First-principles data

According to r²SCAN, half-Heusler RuNbSb (F-43m, cubic) has a S_vib at 50 K of 6.0 J/(mol K), a S_vib at 100 K of 26.4 J/(mol K), a S_vib at 200 K of 64.8 J/(mol K), a S_vib at 298 K of 91.8 J/(mol K), a S_vib at 600 K of 142.2 J/(mol K) and a S_vib at 1000 K of 180.0 J/(mol K).
According to r²SCAN, BeK2O2 (P21/c, monoclinic) has a S_vib at 50 K of 13.0 J/(mol K), a S_vib at 100 K of 42.5 J/(mol K), a S_vib at 200 K of 91.0 J/(mol K), a S_vib at 298 K of 127.0 J/(mol K), a S_vib at 600 K of 201.5 J/(mol K) and a S_vib at 1000 K of 261.5 J/(mol K).
According to r2SCAN+rVV10, indium arsenide (InAs) has a S_vib at 50 K of 12.4 J/(mol K), a S_vib at 100 K of 30.4 J/(mol K), a S_vib at 200 K of 58.2 J/(mol K), a S_vib at 298 K of 76.8 J/(mol K), a S_vib at 600 K of 110.6 J/(mol K) and a S_vib at 1000 K of 136.0 J/(mol K). As measured, it has a standard entropy of 75.7 J/(mol K) (single crystal, 298 K).
According to r²SCAN, SrBiCuS3 (P21/m) has a S_vib at 50 K of 32.4 J/(mol K), a S_vib at 100 K of 87.0 J/(mol K), a S_vib at 200 K of 170.4 J/(mol K), a S_vib at 298 K of 225.6 J/(mol K), a S_vib at 600 K of 327.0 J/(mol K) and a S_vib at 1000 K of 403.2 J/(mol K).
According to r2SCAN+rVV10, K2CdSbS4H (P-1, triclinic) has a S_vib at 50 K of 50.4 J/(mol K), a S_vib at 100 K of 126.9 J/(mol K), a S_vib at 200 K of 239.4 J/(mol K), a S_vib at 298 K of 316.8 J/(mol K), a S_vib at 600 K of 461.7 J/(mol K) and a S_vib at 1000 K of 571.5 J/(mol K).
According to r²SCAN, tetragonal barium molybdate (BaMoO4) has a S_vib at 50 K of 17.4 J/(mol K), a S_vib at 100 K of 51.6 J/(mol K), a S_vib at 200 K of 108.6 J/(mol K), a S_vib at 298 K of 151.8 J/(mol K), a S_vib at 600 K of 241.2 J/(mol K) and a S_vib at 1000 K of 313.2 J/(mol K). When BaMoO4 (I41/a) is measured, the standard entropy is 33 cal/(mol K) (298 K).
According to r²SCAN, MgTi2O2(PO4)2 (P21/c) has a S_vib at 50 K of 8 J/(mol K), a S_vib at 100 K of 42 J/(mol K), a S_vib at 200 K of 134 J/(mol K), a S_vib at 298 K of 220 J/(mol K), a S_vib at 600 K of 422 J/(mol K) and a S_vib at 1000 K of 596 J/(mol K).
According to r²SCAN, Rh5Ca2B4 (Fmmm, orthorhombic) has a S_vib at 50 K of 16 J/(mol K), a S_vib at 100 K of 69 J/(mol K), a S_vib at 200 K of 176 J/(mol K), a S_vib at 298 K of 261 J/(mol K), a S_vib at 600 K of 433 J/(mol K) and a S_vib at 1000 K of 569 J/(mol K).
At the r2SCAN+U level, MnBaLiO3 (Cmcm, orthorhombic) shows a S_vib at 50 K of 12.0 J/(mol K), a S_vib at 100 K of 38.4 J/(mol K), a S_vib at 200 K of 91.2 J/(mol K), a S_vib at 298 K of 135.6 J/(mol K), a S_vib at 600 K of 228.6 J/(mol K) and a S_vib at 1000 K of 301.8 J/(mol K).
According to r²SCAN, ZnPd2 (Pnma, orthorhombic) has a S_vib at 50 K of 11.7 J/(mol K), a S_vib at 100 K of 38.7 J/(mol K), a S_vib at 200 K of 81.3 J/(mol K), a S_vib at 298 K of 109.2 J/(mol K), a S_vib at 600 K of 160.2 J/(mol K) and a S_vib at 1000 K of 198.3 J/(mol K).
At the r²SCAN level, ZrAg2Sr2S5 (C2/m, monoclinic) shows a S_vib at 50 K of 61 J/(mol K), a S_vib at 100 K of 147 J/(mol K), a S_vib at 200 K of 281 J/(mol K), a S_vib at 298 K of 372 J/(mol K), a S_vib at 600 K of 541 J/(mol K) and a S_vib at 1000 K of 667 J/(mol K).
According to r²SCAN, AlMn3B4 (Pmmm, orthorhombic) has a S_vib at 50 K of 2.4 J/(mol K), a S_vib at 100 K of 18.4 J/(mol K), a S_vib at 200 K of 68.8 J/(mol K), a S_vib at 298 K of 117.6 J/(mol K), a S_vib at 600 K of 230.4 J/(mol K) and a S_vib at 1000 K of 325.6 J/(mol K).
According to r2SCAN+rVV10, BiSbTe2S (R3m, rhombohedral) has a S_vib at 50 K of 44.5 J/(mol K), a S_vib at 100 K of 103.5 J/(mol K), a S_vib at 200 K of 180.5 J/(mol K), a S_vib at 298 K of 228.5 J/(mol K), a S_vib at 600 K of 314.5 J/(mol K) and a S_vib at 1000 K of 378.0 J/(mol K).
At the r²SCAN level, RhHoSr3O6 (R-3c, rhombohedral) shows a S_vib at 50 K of 16 J/(mol K), a S_vib at 100 K of 66 J/(mol K), a S_vib at 200 K of 170 J/(mol K), a S_vib at 298 K of 254 J/(mol K), a S_vib at 600 K of 427 J/(mol K) and a S_vib at 1000 K of 563 J/(mol K).
According to r²SCAN, L10 iron platinum (FePt) has a S_vib at 50 K of 7.6 J/(mol K), a S_vib at 100 K of 25.0 J/(mol K), a S_vib at 200 K of 52.8 J/(mol K), a S_vib at 298 K of 71.2 J/(mol K), a S_vib at 600 K of 105.2 J/(mol K) and a S_vib at 1000 K of 130.4 J/(mol K).
At the r2SCAN+rVV10 level, TlLuTe2 (R-3m) shows a S_vib at 50 K of 47.2 J/(mol K), a S_vib at 100 K of 100.8 J/(mol K), a S_vib at 200 K of 165.2 J/(mol K), a S_vib at 298 K of 204.0 J/(mol K), a S_vib at 600 K of 273.2 J/(mol K) and a S_vib at 1000 K of 324.0 J/(mol K).
At the r2SCAN+rVV10 level, Cd2SeS (I-42d, tetragonal) shows a S_vib at 50 K of 30.4 J/(mol K), a S_vib at 100 K of 67.6 J/(mol K), a S_vib at 200 K of 122.4 J/(mol K), a S_vib at 298 K of 158.8 J/(mol K), a S_vib at 600 K of 226.4 J/(mol K) and a S_vib at 1000 K of 277.2 J/(mol K).
At the r2SCAN+rVV10 level, magnesium gallium selenide (MgGa2Se4) (R-3m, rhombohedral) shows a S_vib at 50 K of 30.8 J/(mol K), a S_vib at 100 K of 87.5 J/(mol K), a S_vib at 200 K of 179.9 J/(mol K), a S_vib at 298 K of 242.9 J/(mol K), a S_vib at 600 K of 360.5 J/(mol K) and a S_vib at 1000 K of 448.7 J/(mol K).
At the r2SCAN+rVV10 level, rhombohedral SbI3 (R-3) shows a S_vib at 50 K of 55.6 J/(mol K), a S_vib at 100 K of 110.4 J/(mol K), a S_vib at 200 K of 174.8 J/(mol K), a S_vib at 298 K of 214.0 J/(mol K), a S_vib at 600 K of 283.2 J/(mol K) and a S_vib at 1000 K of 334.0 J/(mol K). As measured, it has a standard entropy of 215.5 J/(mol K) (hexagonal, 298 K).
According to r2SCAN+rVV10, InKTe2 (I4/mcm, tetragonal) has a S_vib at 50 K of 36.4 J/(mol K), a S_vib at 100 K of 84.8 J/(mol K), a S_vib at 200 K of 146.8 J/(mol K), a S_vib at 298 K of 185.6 J/(mol K), a S_vib at 600 K of 254.4 J/(mol K) and a S_vib at 1000 K of 305.2 J/(mol K).
According to r²SCAN, Ag3Ca4F12 (Im-3, cubic) has a S_vib at 50 K of 86 J/(mol K), a S_vib at 100 K of 218 J/(mol K), a S_vib at 200 K of 443 J/(mol K), a S_vib at 298 K of 606 J/(mol K), a S_vib at 600 K of 920 J/(mol K) and a S_vib at 1000 K of 1157 J/(mol K).
According to r²SCAN, ZnMg2O3 (Cmc21, orthorhombic) has a S_vib at 50 K of 4.8 J/(mol K), a S_vib at 100 K of 21.0 J/(mol K), a S_vib at 200 K of 63.0 J/(mol K), a S_vib at 298 K of 102.6 J/(mol K), a S_vib at 600 K of 191.4 J/(mol K) and a S_vib at 1000 K of 264.0 J/(mol K).
According to r²SCAN, Ga4CdAs4S (R3m, rhombohedral) has a S_vib at 50 K of 43 J/(mol K), a S_vib at 100 K of 117 J/(mol K), a S_vib at 200 K of 244 J/(mol K), a S_vib at 298 K of 333 J/(mol K), a S_vib at 600 K of 501 J/(mol K) and a S_vib at 1000 K of 626 J/(mol K).
According to r²SCAN, 2H-YCuO2 (P63/mmc) has a S_vib at 50 K of 10.0 J/(mol K), a S_vib at 100 K of 30.4 J/(mol K), a S_vib at 200 K of 67.6 J/(mol K), a S_vib at 298 K of 97.6 J/(mol K), a S_vib at 600 K of 159.6 J/(mol K) and a S_vib at 1000 K of 208.4 J/(mol K).
At the r²SCAN level, rock-salt ScSe (Fm-3m) shows a S_vib at 50 K of 7.6 J/(mol K), a S_vib at 100 K of 24.8 J/(mol K), a S_vib at 200 K of 52.2 J/(mol K), a S_vib at 298 K of 70.6 J/(mol K), a S_vib at 600 K of 104.6 J/(mol K) and a S_vib at 1000 K of 129.8 J/(mol K).
At the r²SCAN level, magnesium hexafluorostannate (MgSnF6) (R-3, rhombohedral) shows a S_vib at 50 K of 12.8 J/(mol K), a S_vib at 100 K of 48.8 J/(mol K), a S_vib at 200 K of 122.4 J/(mol K), a S_vib at 298 K of 182.4 J/(mol K), a S_vib at 600 K of 306.4 J/(mol K) and a S_vib at 1000 K of 404.8 J/(mol K).
According to r²SCAN, cubic CdO2 (Pa-3) has a S_vib at 50 K of 6.6 J/(mol K), a S_vib at 100 K of 21.3 J/(mol K), a S_vib at 200 K of 49.8 J/(mol K), a S_vib at 298 K of 72.3 J/(mol K), a S_vib at 600 K of 118.2 J/(mol K) and a S_vib at 1000 K of 155.1 J/(mol K).
According to r²SCAN, dipotassium cyanurate (K2C3O3N3H) (Cmcm, orthorhombic) has a S_vib at 50 K of 24 J/(mol K), a S_vib at 100 K of 73 J/(mol K), a S_vib at 200 K of 151 J/(mol K), a S_vib at 298 K of 210 J/(mol K), a S_vib at 600 K of 348 J/(mol K) and a S_vib at 1000 K of 474 J/(mol K).
According to r2SCAN+U, Fe4CaBaO7 (Cc, monoclinic) has a S_vib at 50 K of 31 J/(mol K), a S_vib at 100 K of 95 J/(mol K), a S_vib at 200 K of 216 J/(mol K), a S_vib at 298 K of 312 J/(mol K), a S_vib at 600 K of 514 J/(mol K) and a S_vib at 1000 K of 672 J/(mol K).
According to r²SCAN, FeScSi (Pnma, orthorhombic) has a S_vib at 50 K of 3.0 J/(mol K), a S_vib at 100 K of 16.8 J/(mol K), a S_vib at 200 K of 48.9 J/(mol K), a S_vib at 298 K of 73.8 J/(mol K), a S_vib at 600 K of 123.0 J/(mol K) and a S_vib at 1000 K of 160.5 J/(mol K).
At the r²SCAN level, skutterudite rhodium triphosphide (RhP3) shows a S_vib at 50 K of 2.0 J/(mol K), a S_vib at 100 K of 12.8 J/(mol K), a S_vib at 200 K of 46.0 J/(mol K), a S_vib at 298 K of 75.6 J/(mol K), a S_vib at 600 K of 138.0 J/(mol K) and a S_vib at 1000 K of 187.6 J/(mol K).
At the r²SCAN level, ZrHf2GeO8 (I-42m, tetragonal) shows a S_vib at 50 K of 14 J/(mol K), a S_vib at 100 K of 53 J/(mol K), a S_vib at 200 K of 140 J/(mol K), a S_vib at 298 K of 218 J/(mol K), a S_vib at 600 K of 394 J/(mol K) and a S_vib at 1000 K of 538 J/(mol K).